Within DFT-r2SCAN, Cs2Ce4Cu4S9 (C2/m) is found to have a spin polarisation of current of 100 %. Within r2SCAN+U, SrLa2Mn2O7 (I4mm, no. 107) is found to have a spin polarisation of current of 100 %. Ce4ReBr5 (C2/m, no. 12) was studied in r2SCAN+U, where its spin polarisation of current equals -37 %. Within DFT-r2SCAN, Sr3RhTiO7 (I4mm, no. 107) is found to have a spin polarisation of current of -60 %. Ce2CmO6 (P-3m1, no. 164) was studied in DFT-r2SCAN, where its spin polarisation of current equals 100 %. Within DFT-r2SCAN, SrEuZn2O2S2 (P3m1, no. 156) is found to have a spin polarisation of current of 10 %.